DFT results

compound & symmetry & system & theory & result \\
\hline
tetragonal ZnRh2Ge & No. 123 & - & PBEsol+DMFT & Sommerfeld parameter γ 3.820 mJ/(mol K²) \\
tetragonal GaSr2LiAs2F2 & No. 115 & - & r2SCAN, harmonic, at constant volume & harmonic heat capacity at 298 K by r2SCAN 182.4 J/(mol K) \\
tetragonal Zn2Au4Sr & No. 139 & - & DFT-r2SCAN & E_above_hull 31 meV atom⁻¹; cohesive energy 3.11 eV atom⁻¹; electronic DOS g(EF) 0.25 per eV per atom; γ_band 4.13 mJ/(mol K²); density ρ 12.51 g/cm³; spin-orbit-corrected formation energy per atom -0.476 eV atom⁻¹ \\
Ba2SrYO4 & P2/m & - & DFT-r2SCAN & E_above_hull 78 meV atom⁻¹; cohesive energy 5.60 eV atom⁻¹; electronic DOS g(EF) 0.22 per eV per atom; γ_band 4.24 mJ/(mol K²); density ρ 6.01 g/cm³ \\
CaLaGa4 & Immm & - & DFT-r2SCAN & E_above_hull 17 meV atom⁻¹; cohesive energy 3.59 eV atom⁻¹; electronic DOS g(EF) 0.40 per eV per atom; γ_band 5.58 mJ/(mol K²); density ρ 5.38 g/cm³ \\
orthorhombic ZnZrSc2 & No. 44 & - & DFT-r2SCAN & E_above_hull 76 meV atom⁻¹; cohesive energy 3.95 eV atom⁻¹; electronic DOS g(EF) 0.97 per eV per atom; γ_band 9.16 mJ/(mol K²); density ρ 4.81 g/cm³ \\
SrLaMg2 & P4/mmm & - & DFT-r2SCAN & E_above_hull 43 meV atom⁻¹; cohesive energy 2.36 eV atom⁻¹; electronic DOS g(EF) 0.67 per eV per atom; γ_band 6.36 mJ/(mol K²); density ρ 3.36 g/cm³ \\
monoclinic Ir4Fe & No. 12 & (001)-plane biaxial strain: -3% & PBEsol+DMFT & Sommerfeld parameter γ 19.660 mJ/(mol K²) \\